Simulation summary

Task: estimate the r2SCAN with HSE06 band edges result for interstitial H (H_i) in ScInF4 [No. 15].
Answer: transition level above valence band (0/-1) 2.14 eV and transition level below conduction band (0/-1) 1.54 eV

Task: estimate the mTASK result for a sheet of WMoS3Se (remark: doubtful).
Answer: electron affinity 3.95 eV

Q: What does HSE06+SOC give for electrons in BaNb2V2O11 [No. 166]?
A: The Seebeck coefficient at 300 K (doping 1e+18 per cm³) is -519 μV/K, the Seebeck coefficient at 300 K (doping 1e+19 per cm³) is -325 μV/K, the Seebeck coefficient at 300 K (doping 1e+20 per cm³) is -163 μV/K and the Seebeck coefficient at 300 K (doping 1e+21 per cm³) is -71 μV/K.

Q: What does r2SCAN+rVV10 give for Mg3Ni2In2 [No. 166]?
A: The density of states within about 0.2 eV of the Fermi level is 0.316 states/eV per atom.

Q: What does r2SCAN give for Gd2O2(CO3) [No. 63]?
A: The bulk over shear modulus is 2.50, the longitudinal sound speed is 5.56 km/s, the transverse sound speed is 2.84 km/s, the mean sound speed is 3.18 km/s, the Debye temperature is 407 K and the minimum lattice thermal conductivity is 1.2 W/(m K).

Q: What does SG4 give for CaLa2Zn6 [No. 191]?
A: The calculated band gap is 0.00 eV.

Q: What does r2SCAN give for SrGeRuO5 [No. 15]?
A: The energy above hull is 18 meV/atom, the cohesive energy is 5.28 eV/atom and the density is 5.52 g/cm³.

Q: What does r2SCAN give for CaRhSn [No. 129]?
A: The absorption of a small sphere in water (400 to 700 nm) is 19 μm²/μm³ and the absorption of a small sphere in water (700 to 1350 nm) is 6.9 μm²/μm³.

Task: estimate the r2SCAN result for La3AgSnS7 [No. 173].
Answer: mean phonon frequency (Ag) 100 cm-1, mean phonon frequency (La) 102 cm-1, mean phonon frequency (Sn) 149 cm-1 and mean phonon frequency (S) 225 cm-1

Task: estimate the r2SCAN+D3(BJ) result for Hf2TiSe4Te2 [No. 12] (remark: without LO-TO splitting).
Answer: highest zone-center phonon frequency 265 cm⁻¹

Task: estimate the r2SCAN result for interstitial Zn (Zn_i) diffusion in orthorhombic Si2N2O (doubly positive) (remark: this method missed its lab check).
Answer: migration barrier (along [0 0 1]) 0.64 eV

Q: What does HSE06 give for N on Te's site next to a vacancy of Zn in ZnTe [F-43m] (remark: N_Te–v_Zn(+1) can rearrange into a lower defect; the host may rearrange around N_Te–v_Zn(+1); N_Te–v_Zn can rearrange into a lower defect)?
A: The net spin moment (charge +1) is 0 μB.